barium orthogermanate (space group I4/mmm, No. 139)
functional: PET-OMat-S (machine-learned potential)
volume of the conventional unit cell (14 atoms): 217.0 Å³
volume per atom: 15.50 Å³

Nb3P2 (space group P4/mbm)
functional: SOGGA
volume of the conventional unit cell (Z = 2): 148.9 Å³

MgCsSb (space group P4/nmm, No. 129)
functional: PBEsol
volume of the conventional unit cell (Z = 2): 210.6 Å³

Ru<sub>2</sub>GeAl (space group P4/mmm, No. 123)
functional: PBEsol
volume of the conventional unit cell: 53.05 Å³
number of atoms in the cell: 4

OsTa<sub>5</sub>B<sub>4</sub> (space group P4/m, No. 83)
functional: PBE
volume of the conventional unit cell (10 atoms): 123.3 Å³

ZnCdS<sub>2</sub> (space group P3m1, No. 156)
functional: PBE
volume of the conventional unit cell: 276.2 Å³
number of formula units Z: 3

Ga<sub>3</sub>In<sub>3</sub>Sc<sub>2</sub>N<sub>8</sub> (space group P3m1, No. 156)
functional: r2SCAN
volume of the conventional unit cell: 219.2 Å³
number of formula units Z: 1

silicon carbide (space group P-6m2, No. 187)
functional: WC
volume of the conventional unit cell (Z = 1): 18.29 Å³
volume per atom: 9.147 Å³

LaBi5Al2O12 (space group Cm)
functional: PBEsol
volume of the conventional unit cell (40 atoms): 589.4 Å³

Ga2AlPSb2 (space group I-4m2)
functional: HSE06
volume of the conventional unit cell: 250.4 Å³
number of atoms in the cell: 12
volume per atom: 20.87 Å³

Li3Sr4PdP2 (space group R3m)
functional: r2SCAN
volume of the conventional unit cell (hexagonal axes, 30 atoms): 800.4 Å³

Al<sub>3</sub>Ga<sub>3</sub>Pd<sub>4</sub>La<sub>2</sub> (space group P6/mmm, No. 191)
functional: PET-MAD-S 1.6 (machine-learned potential)
volume of the conventional unit cell: 220.8 Å³
number of atoms in the cell: 12

MoW<sub>2</sub>Ta<sub>3</sub>N<sub>4</sub> (space group Amm2, No. 38)
functional: r2SCAN
volume of the conventional unit cell (Z = 2): 232.4 Å³

cubic Laves phase Mo<sub>2</sub>Hf
functional: HSE06
volume of the conventional unit cell (Z = 8): 426.5 Å³

HgCdSTe (space group P3m1, No. 156)
functional: SevenNet-0+D3(BJ) (machine-learned potential)
volume of the conventional unit cell: 120.9 Å³
number of atoms in the cell: 4
volume per atom: 30.24 Å³

SnRb<sub>2</sub>BrClI<sub>4</sub> (space group I4mm, No. 107)
functional: PBEsol
volume of the conventional unit cell (18 atoms): 695.1 Å³

GaScBa (space group P4/nmm, No. 129)
functional: HISS
volume of the conventional unit cell (Z = 2): 186.8 Å³

GaIn<sub>2</sub>Ni<sub>3</sub> (space group P6/mmm, No. 191)
functional: r2SCAN
volume of the conventional unit cell (6 atoms): 96.48 Å³

Hg2MnI6 (space group C2/m)
functional: r2SCAN+U+rVV10
volume of the conventional unit cell: 664.7 Å³
number of formula units Z: 2
volume per atom: 36.93 Å³

Mn3Ni12Au (space group P4/mmm)
functional: r2SCAN
volume of the conventional unit cell: 183.7 Å³
number of formula units Z: 1
volume per atom: 11.48 Å³

calcium pyrotantalate (space group C2/m, No. 12)
functional: HSE06
volume of the conventional unit cell: 355.8 Å³
number of atoms in the cell: 22

LaSm (space group P4/mmm, No. 123)
functional: PBEsol
volume of the conventional unit cell: 66.28 Å³
number of atoms in the cell: 2

Y2AgCuCl8 (space group P-4)
functional: PBE
volume of the conventional unit cell: 347.7 Å³
number of atoms in the cell: 12

EuW2Si2C (space group P4/mmm)
functional: r2SCAN
volume of the conventional unit cell (Z = 1): 96.18 Å³
volume per atom: 16.03 Å³

NbZrSn2O8 (space group P-4m2)
functional: PBEsol
volume of the conventional unit cell (12 atoms): 134.6 Å³

HfSnO<sub>3</sub> (space group R-3, No. 148)
functional: rev-vdW-DF2
volume of the conventional unit cell (hexagonal axes): 517.3 Å³
number of formula units Z: 6

AuBiO2 (space group P21/m)
functional: SevenNet-0 (machine-learned potential)
volume of the conventional unit cell (Z = 2): 143.4 Å³

InMoNb<sub>6</sub> (space group Pm-3, No. 200)
functional: r2SCAN
volume of the conventional unit cell (Z = 1): 144.8 Å³

GaLiSi<sub>2</sub> (space group Imm2, No. 44)
functional: r2SCAN
volume of the conventional unit cell (Z = 4): 280.3 Å³

Al<sub>4</sub>AuNi (space group P3m1, No. 156)
functional: EAM (force field)
remark: doubtful: it relaxed to a cell whose proportions differ from the given one's by over 8%
volume of the conventional unit cell (6 atoms): 95.95 Å³

Cs2Na2Mg4AsP3 (space group I4mm)
functional: PBEsol
volume of the conventional unit cell: 646.4 Å³
number of formula units Z: 2

rock-salt magnesium sulfide
functional: PBEsol
volume of the conventional unit cell: 139.0 Å³
number of formula units Z: 4
volume per atom: 17.37 Å³